Calculated properties

Calculations on a chemically disordered alloy of Ca(V0.25Al0.75)2O4 in Pnma with r²SCAN+U yield a formation enthalpy of -3.23 eV/atom.
Calculations on Ni4CuGa3 in P4/mmm with PBEsol+DMFT at 600 K with a fixed double counting yield a magnetic-ion contribution to the states at the poorer edge of the DMFT gap (0 if there is no gap or a wide band sets it) of 0.00 %.
With r²SCAN, we obtain for BaYSi4N7 in P6_3mc (at 300 K) a lattice heat conductivity of 11 W/(m K), a lattice thermal conductivity κ_pure of isotopically pure material of 11 W/(m K), a phonon thermal conductivity κph in grains of size 100 nm of 5.3 W/(m K), a lattice contribution to the thermal diffusivity of 4.9 mm²/s, a CV/V of 2.17 MJ/(m³ K) and an anharmonic linewidth/frequency (heat-capacity-weighted, %) of 0.73.
With r²SCAN, we obtain for Pd2CuSn in Pmmn an unscreened intraband plasma energy of 7.06 eV, a lowest principal unscreened plasma frequency of 5.63 eV, a lowest plasmon frequency of 12.35 eV, a plasmonic figure of merit −ε′/ε″ at 633 nm of 0.49, an absorptance averaged over the solar spectrum in the opaque limit of 33 % and a VLT (10 nm film) of 42 %.
Calculations on non-crystalline Si0.89Al0.11O1.184N0.507 with a learned potential yield a mass density of 2.578 g/cc, a number density of atoms of 77.355 atoms/nm³ and a ⟨CN_cation⟩ of 4.002.
Calculations on F substituting for O (site 1 of 3) in GeGa2O4 in Ama2 (1 in 24) with mBEEF (remark: doubtful: it includes the strain energy of another functional's geometry) yield an energy of substitution of 1.50 eV.
With r²SCAN+rVV10, we obtain for LiBaP in P6_3/mmc (at 300 K) an intragrain lattice thermal conductivity along a for a grain size of 100 nm of 2.2 W/(m K), a lattice contribution to the thermal conductivity along b within one grain of size 100 nm of 2.2 W/(m K) and a grain-interior phonon thermal conductivity parallel to c at 100 nm grain size of 1.9 W/(m K).
With a dielectric-dependent hybrid + spin-orbit coupling, we obtain for Sr0.5Ca0.5TiO3/NaSbO3 on NaSbO3(001) (remark: this method failed a lab check: barrier for electrons) a conduction band offset of NaSbO3 with respect to Sr0.5Ca0.5TiO3 of -1.053 eV.
Calculations on BaSr2MnBr8 in P2/m with r²SCAN+U+rVV10 yield a convex hull distance ΔE_hull of 91 meV atom⁻¹ and a ρ of 3.95 g/cc.
With r²SCAN + spin-orbit coupling, we obtain for p-type carriers in ordered In1.5Ga0.5O3 in R-3 a peak τ-scaled power factor σS²/τ at 300 K of 24 ×10¹⁰ W/(m K² s), a peak τ-scaled power factor σS²/τ at 600 K of 25 ×10¹⁰ W/(m K² s) and a peak τ-scaled power factor σS²/τ at 900 K of 24 ×10¹⁰ W/(m K² s).
Calculations on Tl2UO2S2 in C2/m with r²SCAN shifted to the HSE06 gap + spin-orbit coupling yield a long-wavelength limit of the optical refractive index n∞ of 2.51, an ε∞ of 6.30, an index of refraction n for 589 nm light of 2.89, a Δn (long-wavelength limit) of 0.155, a double refraction for 589 nm light of 0.373 and a lowest photon energy with direct absorption coefficient α_dir ≥ 1 μm⁻¹ of 2.05 eV.
With r²SCAN, we obtain for Nb5Pd in Cmmm a bulk modulus B of 185 GPa.